Crystal; Space group; System; Theory; Result
Na3PO4; Cc, No. 9; -; a learned potential, harmonic, on a structure that the potential relaxed and DFT didn't; "lowest zone-center optical phonon frequency (MLIP, imaginary shown as negative) -64 cm⁻¹; ω_max(Γ) (MLIP, no LO-TO splitting) 1088 cm⁻¹; lowest phonon frequency at cell-doubling wavevectors from a machine-learning potential (negative if imaginary) -32 cm⁻¹; MLIP minimum phonon frequency ω_min (negative if imaginary, otherwise 0) -64 cm⁻¹; upper limit of the phonon spectrum predicted by an ML potential 1125 cm⁻¹"
RbSrAs; F-43m, No. 216; element: Sr; a learned potential, harmonic, on a structure that the potential relaxed and DFT didn't; "lowest zone-center optical phonon frequency (MLIP, imaginary shown as negative) 104 cm⁻¹; ω_max(Γ) (MLIP, no LO-TO splitting) 132 cm⁻¹; lowest phonon frequency at cell-doubling wavevectors from a machine-learning potential (negative if imaginary) 53 cm⁻¹; MLIP minimum phonon frequency ω_min (negative if imaginary, otherwise 0) 0 cm⁻¹; upper limit of the phonon spectrum predicted by an ML potential 160 cm⁻¹; MLIP-predicted mean phonon wavenumber 98 cm⁻¹"
GdScReH6; F-43m; element: H; a learned potential, harmonic, on a structure that the potential relaxed and DFT didn't; "lowest zone-center optical phonon frequency (MLIP, imaginary shown as negative) 149 cm⁻¹; ω_max(Γ) (MLIP, no LO-TO splitting) 1876 cm⁻¹; lowest phonon frequency at cell-doubling wavevectors from a machine-learning potential (negative if imaginary) 67 cm⁻¹; MLIP minimum phonon frequency ω_min (negative if imaginary, otherwise 0) 0 cm⁻¹; upper limit of the phonon spectrum predicted by an ML potential 1881 cm⁻¹; MLIP-predicted mean phonon wavenumber 739 cm⁻¹"
CsMgIrCl6; Imma, No. 74; element: Cs; a learned potential, harmonic, on a structure that the potential relaxed and DFT didn't; "lowest zone-center optical phonon frequency (MLIP, imaginary shown as negative) -9 cm⁻¹; ω_max(Γ) (MLIP, no LO-TO splitting) 395 cm⁻¹; lowest phonon frequency at cell-doubling wavevectors from a machine-learning potential (negative if imaginary) -44 cm⁻¹; MLIP minimum phonon frequency ω_min (negative if imaginary, otherwise 0) -44 cm⁻¹; upper limit of the phonon spectrum predicted by an ML potential 399 cm⁻¹"